When Sc2BiSe [R-3m] is calculated with r²SCAN (remark: metallic, and in good metals electrons carry most of the heat), the electronic thermal conductivity from the Wiedemann–Franz law at 300 K is 16 W/(m·K), the bulk modulus divided by modulus of rigidity is 1.65, the v_l is 4.46 km s⁻¹, the shear wave velocity is 2.58 km s⁻¹, the Debye-averaged speed of sound is 2.87 km s⁻¹, the Debye temperature θ_D is 298 K and the minimum lattice thermal conductivity is 0.65 W/(m·K). We ran r²SCAN on FeSi-type RhSn (calculated at 300 K) (remark: metallic, and in good metals electrons carry most of the heat; the lattice part leaves out scattering by electrons, so may be too high) and found that its electronic thermal conductivity from the Wiedemann–Franz law at 300 K is 15 W/(m·K), its lattice component of thermal conductivity (κ_l) is 3.3 W/(m·K), its phonon thermal conductivity of the isotopically pure crystal is 3.3 W/(m·K), its lattice thermal conductivity at a grain size of 100 nm is 2.6 W/(m·K), its thermal diffusivity of the lattice is 1.4 mm²/s, its volumetric heat capacity at constant volume is 2.32 MJ/(m³ K) and its specific-heat-weighted anharmonic phonon linewidth in percent of frequency is 1.7. When tetragonal CuY3Zn2 [No. 123] is calculated with r²SCAN (remark: metallic, and in good metals electrons carry most of the heat), the electronic thermal conductivity from the Wiedemann–Franz law at 300 K is 14 W/(m·K), the bulk modulus divided by modulus of rigidity is 1.91, the v_l is 4.46 km s⁻¹, the shear wave velocity is 2.48 km s⁻¹, the Debye-averaged speed of sound is 2.76 km s⁻¹, the Debye temperature θ_D is 293 K and the minimum lattice thermal conductivity is 0.67 W/(m·K). We ran r²SCAN on orthorhombic BaGe2Ru2 [No. 70] (remark: metallic, and in good metals electrons carry most of the heat) and found that its electronic thermal conductivity from the Wiedemann–Franz law at 300 K is 10 W/(m·K), its bulk modulus divided by modulus of rigidity is 2.67, its v_l is 4.57 km s⁻¹, its shear wave velocity is 2.28 km s⁻¹, its Debye-averaged speed of sound is 2.56 km s⁻¹, its Debye temperature θ_D is 274 K and its minimum lattice thermal conductivity is 0.66 W/(m·K). When tetragonal Cu2ScSi2 [No. 139] is calculated with r²SCAN (remark: metallic, and in good metals electrons carry most of the heat), the electronic thermal conductivity from the Wiedemann–Franz law at 300 K is 75 W/(m·K), the bulk modulus divided by modulus of rigidity is 1.76, the v_l is 6.65 km s⁻¹, the shear wave velocity is 3.78 km s⁻¹, the Debye-averaged speed of sound is 4.20 km s⁻¹, the Debye temperature θ_D is 513 K and the minimum lattice thermal conductivity is 1.3 W/(m·K). When YSc4O [Cmcm] is calculated with r²SCAN (remark: metallic, and in good metals electrons carry most of the heat), the electronic thermal conductivity from the Wiedemann–Franz law at 300 K is 6.5 W/(m·K), the bulk modulus divided by modulus of rigidity is 1.57, the v_l is 5.75 km s⁻¹, the shear wave velocity is 3.37 km s⁻¹, the Debye-averaged speed of sound is 3.74 km s⁻¹, the Debye temperature θ_D is 403 K and the minimum lattice thermal conductivity is 0.91 W/(m·K). We ran r²SCAN on CuAl2-type iron digermanide (remark: metallic, and in good metals electrons carry most of the heat) and found that its PBEsol Wiedemann-Franz electronic thermal conductivity κ_el at 300 K is 16 W/(m·K), its bulk modulus divided by modulus of rigidity is 1.33, its v_l is 5.50 km s⁻¹, its shear wave velocity is 3.37 km s⁻¹, its Debye-averaged speed of sound is 3.72 km s⁻¹, its Debye temperature θ_D is 456 K and its minimum lattice thermal conductivity is 1.2 W/(m·K). When tetragonal Ag4BaMg2 [No. 139] is calculated with r²SCAN (remark: metallic, and in good metals electrons carry most of the heat), the electronic thermal conductivity from the Wiedemann–Franz law at 300 K is 39 W/(m·K), the bulk modulus divided by modulus of rigidity is 2.50, the v_l is 3.50 km s⁻¹, the shear wave velocity is 1.79 km s⁻¹, the Debye-averaged speed of sound is 2.00 km s⁻¹, the Debye temperature θ_D is 212 K and the minimum lattice thermal conductivity is 0.50 W/(m·K). We ran r²SCAN on tetragonal AgAl7La2 [No. 99] (remark: metallic, and in good metals electrons carry most of the heat) and found that its electronic thermal conductivity from the Wiedemann–Franz law at 300 K is 17 W/(m·K), its bulk modulus divided by modulus of rigidity is 1.69, its v_l is 5.54 km s⁻¹, its shear wave velocity is 3.19 km s⁻¹, its Debye-averaged speed of sound is 3.54 km s⁻¹, its Debye temperature θ_D is 381 K and its minimum lattice thermal conductivity is 0.87 W/(m·K). We ran r²SCAN on ZrTaN [P4/nmm] (remark: metallic, and in good metals electrons carry most of the heat) and found that its electronic thermal conductivity from the Wiedemann–Franz law at 300 K is 35 W/(m·K), its bulk modulus divided by modulus of rigidity is 2.08, its v_l is 5.81 km s⁻¹, its shear wave velocity is 3.14 km s⁻¹, its Debye-averaged speed of sound is 3.51 km s⁻¹, its Debye temperature θ_D is 428 K and its minimum lattice thermal conductivity is 1.1 W/(m·K). We ran r²SCAN on orthorhombic BaCuInSn2 [No. 44] (remark: metallic, and in good metals electrons carry most of the heat) and found that its electronic thermal conductivity from the Wiedemann–Franz law at 300 K is 27 W/(m·K), its bulk modulus divided by modulus of rigidity is 1.89, its v_l is 3.58 km s⁻¹, its shear wave velocity is 1.99 km s⁻¹, its Debye-averaged speed of sound is 2.22 km s⁻¹, its Debye temperature θ_D is 221 K and its minimum lattice thermal conductivity is 0.47 W/(m·K). We ran r²SCAN on orthorhombic Cu4Si4Zr3 [No. 71] (remark: metallic, and in good metals electrons carry most of the heat) and found that its electronic thermal conductivity from the Wiedemann–Franz law at 300 K is 16.00 W/(m·K), its mean sound velocity (Debye average) is 4.17 km s⁻¹, its longitudinal sound velocity along the fastest direction is 7.03 km s⁻¹, its lowest elastic wave velocity along any direction is 3.31 km s⁻¹, its longitudinal acoustic impedance of the polycrystalline aggregate is 42.7 MRayl and its minimum lattice thermal conductivity at 300 K (Cahill model) is 1.09 W/(m·K).